First-principles data

DFT (PBEsol) predicts that D022 Al₃Nb (+0.75% biaxial strain parallel to (001)) has a density of states within about 0.2 eV of the Fermi energy of 0.136 states/eV per atom, a total energy per atom referenced to zero strain of 1.764 meV/atom and an average in-plane stress (σxx + σyy)/2 (tensile > 0) of 2.467 GPa.
r2SCAN+rVV10+SOC gives Hf2AlNbN4 in I-4m2 a density of states within about 0.2 eV of the Fermi energy of 0.219 states/eV per atom.
DFT (LDA) predicts that fcc Au has a density of states within about 0.2 eV of the Fermi energy of 0.273 states/eV per atom, a Fermi velocity averaged over the Fermi surface of 13.85 10⁵ m/s, a modulus of rigidity (Hill average) of 30.10 GPa, an isotropic Young's modulus in the Voigt–Reuss–Hill (VRH) scheme of 85.78 GPa, a second-order elastic constant C11 of 207.8 GPa and a second-order elastic constant C12 of 182.4 GPa. When it is measured, the shear modulus is 28.5 GPa (polycrystal, hard drawn), the Young's modulus is 78 GPa (isotropic), the C11 is 192.3 GPa (fcc, 298 K) and the C12 is 157 GPa (single crystal, 298 K, adiabatic).
DFT (LDA) gives HfTa3Al2C2 in P3m1 a density of states within about 0.2 eV of the Fermi energy of 0.322 states/eV per atom.
rVV10 predicts that PdSiGe in I4̄m2 has a density of states within about 0.2 eV of the Fermi energy of 0.541 states/eV per atom and a Fermi velocity averaged over the Fermi surface of 7.077 10⁵ m/s.
DFT (LDA) gives Bi₂SbGaTe₆ in Cm (+0.5% biaxial strain parallel to (100)) (remark: doubtful) a density of states within about 0.2 eV of the Fermi energy of 0.134 states/eV per atom.
DFT (r2SCAN) predicts that β1-AlCu₃ has a density of states within about 0.2 eV of the Fermi energy of 0.256 states/eV per atom, a Fermi velocity averaged over the Fermi surface of 12.24 10⁵ m/s, a direction-averaged Drude plasma frequency of 9.278 eV and a direction-averaged ρλ of 7.113 10⁻¹⁶ Ω m².
PBE+D3(BJ) gives SnVTiS₆ in Cm a density of states within about 0.2 eV of the Fermi energy of 0.399 states/eV per atom, an electron spin polarization in an energy window around EF of 36.54 % and a maximum site-projected spin moment of 0.649 μB.
DFT (LDA) predicts that D022 Al₃Ti (pressurized to 3 GPa) has a density of states within about 0.2 eV of the Fermi energy of 0.426 states/eV per atom and a Fermi velocity averaged over the Fermi surface of 4.634 10⁵ m/s.
DFT (PBEsol) predicts that the (112̄0) face of NiCo in R3̄m (7.3 Å slab) has a density of states within about 0.2 eV of the Fermi energy of 1.327 states/eV per atom and a maximum site-projected spin moment of 1.905 μB.
optB86b-vdW predicts that Al₅WTaTi in P4/mmm has a density of states within about 0.2 eV of the Fermi energy of 0.550 states/eV per atom.
PW91 predicts that B2 HfCo in Pm3̄m has a density of states within about 0.2 eV of the Fermi energy of 1.021 states/eV per atom and a Fermi velocity averaged over the Fermi surface of 3.519 10⁵ m/s.
DFT (PBEsol) predicts that Zr₃MoN₄ in P6̄m2 has a density of states within about 0.2 eV of the Fermi energy of 0.555 states/eV per atom, a modulus of rigidity (Hill average) of 113.6 GPa, an isotropic Young's modulus in the Voigt–Reuss–Hill (VRH) scheme of 300.5 GPa, a second-order elastic constant C11 of 439.3 GPa, a second-order elastic constant C12 of 208.6 GPa and a second-order elastic constant C13 of 184.8 GPa.
revPBE gives Lu in P6₃/mmc (+2% biaxial strain parallel to (0001)) a density of states within about 0.2 eV of the Fermi energy of 1.611 states/eV per atom and a Fermi velocity averaged over the Fermi surface of 3.157 10⁵ m/s.
DFT (r2SCAN) gives Al₃Sc in Pm3̄m (in the ScPt₃ lattice) a density of states within about 0.2 eV of the Fermi energy of 0.263 states/eV per atom, a Fermi velocity averaged over the Fermi surface of 8.812 10⁵ m/s, a direction-averaged Drude plasma frequency of 6.120 eV and a direction-averaged ρλ of 12.63 10⁻¹⁶ Ω m².
DFT (LDA) gives body-centered cubic Ag (remark: doubtful) a density of states within about 0.2 eV of the Fermi energy of 0.280 states/eV per atom.